monoclinic ordered Cs0.4K0.6H in C2/m, No. 12 was studied in r²SCAN+rVV10, where its mean Bader basin volume (Cs) equals 42.3 Å³, its mean Bader basin volume (K) equals 24.2 Å³ and its mean Bader basin volume (H) equals 20.3 Å³.

triclinic C15H15CuN2O6P in P-1, No. 2 was studied in r²SCAN+rVV10, where its mean Bader basin volume (N) equals 13.1 Å³, its mean Bader basin volume (H) equals 5.4 Å³, its mean Bader basin volume (Cu) equals 10.4 Å³, its mean Bader basin volume (C) equals 9.8 Å³, its mean Bader basin volume (P) equals 3.4 Å³ and its mean Bader basin volume (O) equals 17.1 Å³.